Simulation summary

trigonal SiTe2(0001) grown on cubic LaH2(110) | r²SCAN+rVV10 | ideal work of separation: 1.82 J/m² | closest atomic contact across the interface: 2.89 angstrom | junction contact potential: 3.22 eV
Li2RhPtCd2In2 in P-4m2 | r²SCAN | spectral extent of optical hyperbolicity: 0.00 eV | mean interband ε″ (800–2500 nm): 16
MoPt3 intermetallic in Pmmn, orthorhombic | r²SCAN | Mo-4d N(E_F) per eV per Mo atom: 1.17 | Pt-5d N(E_F) per eV per Pt atom: 0.46
Rb4U3SnO12 (rubidium uranium tin oxide) in Im-3m, cubic | r²SCAN | energy above the hull (EAH): 79 meV atom⁻¹ | atomisation energy per atom: 5.62 eV atom⁻¹ | ρ: 6.81 g/cm3 | E_form (SOC): -2.817 eV atom⁻¹
La2Sc2Mg15 intermetallic in R-3m, rhombohedral | r²SCAN | mean La Bader volume: 31.4 Å³ | mean Sc Bader volume: 20.2 Å³ | mean Mg Bader volume: 22.2 Å³
Ca2AlGeP in P21/m, monoclinic | r²SCAN + spin-orbit coupling | r2SCAN E_g w/ SOC: 0.26 eV
RbAgNpTe3 in Cmcm | r²SCAN+rVV10 | largest magnetic moment from the spin density integrated over an atomic sphere: 3.35 μB
TaPd4Cu5 in P-1 | r²SCAN | E_f: -0.17 eV atom⁻¹
ZnO (zinc(II) oxide), Ir_{Zn} | HSE06 | average phonon energy for hole capture in charge state +1: 42 meV | classical barrier ΔE_b for non-radiative hole capture in the +1 charge state: 0.00 eV
SrRhGa11 in C2/m | r²SCAN | volume-normalised absorption cross-section of a small spherical particle in water over 400–700 nm: 8.3 μm²/μm³ | volume-normalised absorption cross-section of a small spherical particle in water over 700–1350 nm: 2.5 μm²/μm³
MgZrPt2Sb2 in I-42d, holes | r²SCAN + spin-orbit coupling (remark: The undoped crystal's own electrons and holes change the coefficient by 10 μV/K or more up to 10¹⁹ per cm³ at 600 K and up to 10¹⁹ at 900 K, and the second set's often at heavier doping and lower temperature too. Those values hang on the gap, and on giving electrons and holes the same relaxation time. HSE06 gives these bands a gap of 0.46 eV) | Seebeck coefficient α for a doping density of 1e+18/cm³ at 900 K: 69 μV K⁻¹ | Seebeck coefficient α for a doping density of 1e+19/cm³ at 900 K: 215 μV K⁻¹ | Seebeck coefficient α for a doping density of 1e+20/cm³ at 900 K: 205 μV K⁻¹ | Seebeck coefficient α for a doping density of 1e+21/cm³ at 900 K: 87 μV K⁻¹
ordered In0.8Al0.2P0.2As0.8 in Imm2, orthorhombic, +2% uniaxial strain along [100] | HSE06 | calculated band gap: 0.87 eV